Simulation summary

Calculations on rhombohedral SrBi₂S₄ (space group R3̄m) with rev-vdW-DF2 yield a cell volume (hexagonal axes, Z = 3) of 556.1 Å³. Calculations on rocksalt rubidium chloride with r²SCAN+rVV10 yield a cell volume V (Z = 4) of 280.6 Å³.